Calculated properties

F-43m CuI(110) on F-43m InP(110)
functional: HSE06
remark: not checked against measurements
valence offset (film less substrate): 0.28 eV
conduction offset (film less substrate): 1.44 eV

I-42d AgInSe2(110) deposited on F-43m GaSb(110)
functional: HSE06
remark: not checked against measurements
valence offset (film less substrate): -1.11 eV
conduction offset (film less substrate): -0.87 eV

R-3m Sr2NI(0001) deposited on F-43m GaP(111)B
functional: r2SCAN+rVV10 with HSE06 band edges
valence offset (film less substrate): -1.76 eV
conduction offset (film less substrate): -1.17 eV

F-43m AlP(110) deposited on P-4m2 Ga2AsP(100) [zincblende (110)], lattice match 3
functional: HSE06
remark: this method missed its lab check
valence offset (film less substrate): -0.91 eV
conduction offset (film less substrate): -0.41 eV

P42/mnm GeO2(100) deposited on P4/nmm PbClF(001)
functional: r2SCAN+rVV10 with HSE06 band edges
valence offset (film less substrate): -1.37 eV

I41/a BaAu2O4(112) deposited on F-43m GaP(110)
functional: r2SCAN+rVV10 with HSE06 band edges
valence offset (film less substrate): -0.91 eV
conduction offset (film less substrate): -0.11 eV

P-4m2 AlInAs2(100) [zincblende (110)] deposited on I-42m Cu2HgSiTe4(001)
functional: r2SCAN+rVV10 with HSE06 band edges
valence offset (film less substrate): -0.58 eV
conduction offset (film less substrate): 0.12 eV

Pnma SrHfO3(001) deposited on Pnma Sb2Se3(100)
functional: r2SCAN+rVV10 with HSE06 band edges
valence offset (film less substrate): -1.80 eV
conduction offset (film less substrate): 2.60 eV

P4/nmm SnO(001) deposited on Pa-3 PtP2(100)
functional: r2SCAN+rVV10 with HSE06 band edges
valence offset (film less substrate): 0.511 eV
conduction offset (film less substrate): -1.00 eV

Fm-3m HfO2(111) deposited on I4/mcm RbN3(100)
functional: r2SCAN+rVV10 with HSE06 band edges
valence offset (film less substrate): 0.18 eV
conduction offset (film less substrate): 0.05 eV

P42/mnm GeO2(101) deposited on Fm-3m Be2C(111)
functional: r2SCAN+rVV10 with HSE06 band edges
valence offset (film less substrate): -2.89 eV
conduction offset (film less substrate): -1.05 eV

R-3m NaYS2(10-14) deposited on Fm-3m PbF2(110)
functional: r2SCAN+rVV10 with HSE06 band edges
valence offset (film less substrate): 2.29 eV

C2/c Al2Ge2O7(100) deposited on Pnma SrCaSi(001)
functional: r2SCAN+rVV10 with HSE06 band edges
valence offset (film less substrate): -5.27 eV
conduction offset (film less substrate): -0.45 eV

F-43m GaSb(110) deposited on P21/c As2Se3(010)
functional: r2SCAN+rVV10 with HSE06 band edges
valence offset (film less substrate): 1.17 eV
conduction offset (film less substrate): -0.18 eV

I-42d AgInSe2(103) deposited on I-42d AgAlTe2(103), lattice match 3
functional: r2SCAN+rVV10 with dielectric-dependent hybrid r2SCAN band edges
remark: not checked against measurements
valence offset (film less substrate): -0.24 eV
conduction offset (film less substrate): -1.48 eV

R3m MoS2(0001) deposited on R-3m KDyS2(0001)
functional: r2SCAN+rVV10 with HSE06 band edges
remark: 4f levels left out
valence offset (film less substrate): -0.587 eV
conduction offset (film less substrate): -2.34 eV

P-3m1 BaMg2P2(0001) deposited on F-43m InP(111)A, lattice match 3
functional: r2SCAN+rVV10 with HSE06 band edges
valence offset (film less substrate): 0.0834 eV
conduction offset (film less substrate): 0.458 eV

Pm-3m Ca3SnO(100) on I-42d SiO2(001)
functional: r2SCAN+rVV10 with HSE06 band edges
valence offset (film less substrate): 7.19 eV
conduction offset (film less substrate): -0.40 eV

C2/m Ga2O3(100) deposited on I41/amd ScPO4(110)
functional: r2SCAN+rVV10 with HSE06 band edges
valence offset (film less substrate): 1.05 eV
conduction offset (film less substrate): -1.49 eV

Pnma Sb2S3(101) on Pm-3m PbTiO3(100), fit 2
functional: r2SCAN+rVV10 with HSE06 band edges
valence offset (film less substrate): 1.39 eV
conduction offset (film less substrate): 0.468 eV

Pnma SnS(100) deposited on Pbcn AlTaO4(010)
functional: r2SCAN+rVV10 with HSE06 band edges
valence offset (film less substrate): 2.97 eV
conduction offset (film less substrate): -0.782 eV

Cmc21 BaZnF4(010) on P42/mnm TiO2(110)
functional: r2SCAN+rVV10 with HSE06 band edges
valence offset (film less substrate): -2.06 eV
conduction offset (film less substrate): 1.73 eV

P-4m2 AlGaAs2(112) [zincblende (110)] deposited on P-4m2 Si3Ge(112) [diamond structure (110)]
functional: r2SCAN+rVV10 with HSE06 band edges
remark: not checked against measurements
valence offset (film less substrate): -0.42 eV
conduction offset (film less substrate): 0.51 eV

P42/mnm MnF2(100) deposited on I4/mmm K2MgH4(001)
functional: r2SCAN+rVV10 with HSE06 band edges
valence offset (film less substrate): -1.65 eV
conduction offset (film less substrate): -1.43 eV